| compound | space group | method | reflectance (450 nm) [%] | reflectance (550 nm) [%] | reflectance (633 nm) [%] | reflectance (650 nm) [%] |
|---|---|---|---|---|---|---|
| TiRh5As | P4/mmm | r2SCAN | 65 | 58 | 53 | 53 |